Crystal, Space group, System, Theory, Median mean free path of heat carriers [nm], Median group speed of heat-conducting phonon modes [km s⁻¹], Median relaxation time of heat-carrying phonons [ps]
ZnInAlTe2Se2, P1, at 600 K, r²SCAN+rVV10, 43, 1.9, 20
CuInSeS, R3m, at 300 K, r2SCAN, 95, 2.2, 43
Li4Ca(BO3)2, Pnnm, at 300 K, r2SCAN, 29, 3.5, 7.1
A-type Y2O3, P-3m1, at 600 K, r2SCAN, 4.0, 3.8, 1.2
Mg5Se4S, Immm, at 300 K, r2SCAN, 140, 3.3, 28
Nb2PdSe2S4, C2/m, at 300 K, r²SCAN+rVV10, 88, 2.8, 29
RbAuO2, Cmcm, at 600 K, r2SCAN, 4.9, 3.2, 1.2
Na2CoSe2, Ibam, at 300 K, r2SCAN, 17, 1.7, 8.5